First-principles data

elpasolite-type (NH<sub>4</sub>)<sub>2</sub>NaFeF<sub>6</sub>
functional: r2SCAN meta-GGA
density ρ: 2.46 g cm⁻³
energy of cohesion: 3.74 eV/atom

monoclinic double perovskite Gd<sub>2</sub>CoMnO<sub>6</sub>
functional: DFT (PBE)
density ρ: 7.68 g cm⁻³
E<sub>compound</sub> − E<sub>competing</sub> phases: 15 meV per atom
energy of cohesion: 5.93 eV/atom